PdAgZnIn (space group F-43m) by r²SCAN+SOC -> conventional cell volume (Z = 4) 265.3 Å³, volume per atom 16.58 Å³
PbZn<sub>2</sub>CdSSe<sub>3</sub> (space group Pmm2) by hybrid DFT (HSE06) -> cell volume 218.2 Å³, number of atoms in the cell 8
NaLi<sub>3</sub>F<sub>4</sub> (space group Pm-3m) by DFT (r2SCAN) -> cell volume V 74.30 Å³, number of formula units Z 1, volume per atom 9.288 Å³
KGaTe<sub>2</sub> (space group I-42d) by DFT (r2SCAN) -> conventional cell volume (16 atoms) 582.4 Å³
Ti<sub>2</sub>Ag (space group I4/mmm) by PET-OMat-S (machine-learned potential) -> volume of the unit cell 103.9 Å³, number of atoms in the cell 6
MnCo3 (space group Pm-3m) by PET-OMat-S (machine-learned potential) -> volume of the conventional unit cell 41.34 Å³, number of atoms in the cell 4, volume per atom 10.33 Å³
CsNaCdSe<sub>2</sub> (space group I-4m2) by r²SCAN-L -> conventional cell volume (Z = 2) 307.5 Å³
TiTaGeSi<sub>3</sub> (space group C2) by DFT-PBEsol -> unit cell volume 173.9 Å³, number of atoms in the cell 12